Na4ZnCr3O8 in #166 by r2SCAN+U → magnetic moment 0.50 μB per atom
NbCo3 in P63mc by r2SCANh → average volume per atom 12.8 A^3/atom
TiNi12Al3 in #123 by r²SCAN → dNN(Ni–Al) 2.48 Å, Ni–Ni nearest-neighbor distance 2.49 Å, dNN(Ti–Ni) 2.51 Å
Sc2MgZn2 in #127 by r²SCAN → interband imaginary permittivity ε″ at 0.5 eV 88, interband imaginary permittivity ε″ at 0.75 eV 62, interband imaginary permittivity ε″ at 1 eV 34, interband imaginary permittivity ε″ at 1.25 eV 22, interband imaginary permittivity ε″ at 1.5 eV 18, interband imaginary permittivity ε″ at 2 eV 20